DFT results

When a hexagonal Zr$_{5}$Al$_{3}$N(10$\bar{1}$2) slab (P6$_{3}$/mcm) is calculated with DFT-r2SCAN, the γ$_{surf}$ is 1.86 J m⁻².

We ran DFT-r2SCAN on the (101) surface of Al2SiSe (I-42d) (remark: may be polar) and found that its γ$_{surf}$ is 0.91 J m⁻².

When the (01-1) surface of Au3Sb(NO2)4(NO3)16 (P-1) is calculated with r2SCAN+rVV10 (remark: may be polar), the γ$_{surf}$ is 0.37 J m⁻².

We ran DFT-r2SCAN on a monoclinic MgVO$_{2}$(2 0 1) slab (P2/c) and found that its γ$_{surf}$ is 1.61 J m⁻².

When a tetragonal Sc$_{5}$Sb$_{4}$S(1 0 0) slab (I4/mmm) (8.1 Å film) is calculated with optB88-vdW (remark: doubtful: it includes the strain energy of another functional's geometry), the γ$_{surf}$ is 1.07 J m⁻².

When the (0001) surface of Sc2Al (P63/mmc) is calculated with DFT-r2SCAN, the γ$_{surf}$ is 1.50 J m⁻².

When a tetragonal CdSnWO$_{6}$(1 0 0) slab (P4$_{2}$nm) (7.3 Å film) is calculated with r2SCAN+rVV10, the γ$_{surf}$ is 1.21 J m⁻².

We ran r2SCAN+rVV10 on a triclinic AgBSe$_{2}$($\bar{1}$ 1 1) slab (P$\bar{1}$) (top layer Ag, then Se) and found that its γ$_{surf}$ is 0.25 J m⁻².

When the (213) surface of Ag2CdGeTe4 (I-4) is calculated with DFT-r2SCAN (remark: may be polar), the γ$_{surf}$ is 0.35 J m⁻².

We ran DFT-r2SCAN on a rhombohedral TlV$_{4}$S$_{8}$(0001) slab (R3m) (another cut) and found that its γ$_{surf}$ is 0.11 J m⁻².

When the (20-1) surface of FeSb8(BF4)7F36 (Pm) is calculated with r2SCAN+rVV10 (remark: perhaps lowered by a distortion), the γ$_{surf}$ is 0.13 J m⁻².

We ran DFT-r2SCAN on a rhombohedral Al$_{2}$(CN$_{2}$)$_{3}$(10$\bar{1}$1) slab (R$\bar{3}$c) and found that its γ$_{surf}$ is 0.67 J m⁻².

We ran DFT-r2SCAN on the (11-20) surface of YAg4Sn3Te8 (R-3m) and found that its γ$_{surf}$ is 0.32 J m⁻².

When a rhombohedral CdZn$_{4}$S$_{2}$Se$_{3}$(11$\bar{2}$0) slab (R3m) (7.9 Å film) is calculated with PET-OMat-S (machine-learned potential), the γ$_{surf}$ is 0.30 J m⁻².

When a hexagonal Cr$_{4}$AlGeC$_{2}$(10$\bar{1}$0) slab (P$\bar{6}$m2) is calculated with DFT-r2SCAN, the γ$_{surf}$ is 1.63 J m⁻².

We ran DFT-r2SCAN on a monoclinic MgLa$_{2}$Pt$_{2}$Al$_{3}$(0 1 0) slab (Cm) (8.7 Å film) and found that its γ$_{surf}$ is 1.31 J m⁻².

We ran DFT-r2SCAN on a monoclinic BaYAlTiO$_{6}$(0 1 0) slab (Pc) and found that its γ$_{surf}$ is 1.13 J m⁻².

We ran r2SCAN+rVV10 on an orthorhombic hafnium titanate(0 1 2) slab (P2$_{1}$2$_{1}$2) and found that its γ$_{surf}$ is 1.52 J m⁻².

When a monoclinic Mg$_{2}$PdF$_{8}$(1 1 $\bar{1}$) slab (C2/m) (top layer F, then F) is calculated with DFT-r2SCAN, the γ$_{surf}$ is 0.40 J m⁻².

We ran DFT-r2SCAN on a hexagonal Dy$_{5}$Tl$_{3}$(10$\bar{1}$1) slab (P6$_{3}$/mcm) (top layer Dy, then DyTl) and found that its γ$_{surf}$ is 1.10 J m⁻².

When a monoclinic Zr$_{2}$Pt$_{2}$Ga(0 1 0) slab (C2/c) (5.6 Å film) is calculated with PET-OMat-S (machine-learned potential), the γ$_{surf}$ is 1.49 J m⁻².

We ran DFT-r2SCAN on a monoclinic strontium metatantalate(1 1 0) slab (C2/m) (top layer O, then O and Ta) and found that its γ$_{surf}$ is 0.89 J m⁻².

When the (10-1) surface of CaBiO2Cl (P21/m) is calculated with r2SCAN+rVV10, the γ$_{surf}$ is 0.53 J m⁻².

We ran r2SCAN+rVV10 on the (11-2) surface of NaCdInSb2 (P2/m) and found that its γ$_{surf}$ is 0.42 J m⁻².

When an orthorhombic CdTi$_{2}$O$_{5}$(0 4 1) slab (Cmcm) is calculated with DFT-r2SCAN, the γ$_{surf}$ is 0.88 J m⁻².

We ran DFT-PBEsol on a cubic Ta$_{2}$ReZn(1 1 0) slab (Fm$\bar{3}$m) and found that its γ$_{surf}$ is 2.13 J m⁻².

We ran DFT-PBEsol on the (001) surface of Pd8CuGe2 (Immm) (5.7 Å film) and found that its γ$_{surf}$ is 1.67 J m⁻².

When a cubic boron nitride(1 1 0) slab is calculated with DFT-r2SCAN, the γ$_{surf}$ is 2.98 J m⁻².

We ran DFT-r2SCAN on an orthorhombic WCoP(0 1 2) slab (Pnma) (no spin) and found that its γ$_{surf}$ is 2.32 J m⁻².

When a rhombohedral MgRhF$_{6}$(01$\bar{1}$2) slab (R$\bar{3}$) (top layer half a layer of F, then 2 F and MgRh) is calculated with DFT-r2SCAN, the γ$_{surf}$ is 0.37 J m⁻².

When the (100) surface of TiTaNb (I4mm) (8.2 Å film) is calculated with DFT-PBEsol, the γ$_{surf}$ is 2.27 J m⁻².

When an orthorhombic Ti$_{2}$TaAl$_{3}$(0 1 0) slab (Cmmm) (17.8 Å film) is calculated with PET-OMAD-S (machine-learned potential), the γ$_{surf}$ is 1.73 J m⁻².